First-principles data

1. CaCu5-type Pt5Sr: r2SCAN meta-GGA total spin moment 0.00 μB/formula unit
2. ScFeSrO4 (C2/m): r²SCAN+U+rVV10 net moment 0.00 μB per formula unit
3. Li5TiAs3 (C2/c): HSE06 hybrid DFT total magnetic moment 0.00 μB/formula unit
4. TcCs2Br6 (Fm-3m): r²SCAN+rVV10 net magnetic moment 0.00 μB/formula unit
5. Al2Fe4Mn2C (P4/mmm): r2SCAN meta-GGA total magnetic moment 15.62 μB per formula unit
6. CuLuGe (P63mc): r2SCAN meta-GGA magnetic moment 0.00 μB per formula unit
7. rutile germanium dioxide: HSE06 hybrid DFT magnetic moment per formula unit 0.00 μB
8. Nb2PdTe6 (C2/m): r²SCAN+rVV10 total spin moment per formula unit 0.00 μB
9. MgSb2 (I4122): r2SCAN meta-GGA net magnetic moment 0.00 μB per formula unit
10. AlEuF5 (C2/c): DFT (PBE) net magnetic moment 7.0 μB per formula unit
11. La2MoO6 (Fm-3m): DFT (PBE) net magnetic moment 0.00 μB per formula unit
12. TiO2(B) (C2/m): r²SCAN+rVV10 net magnetic moment 0.00 μB/formula unit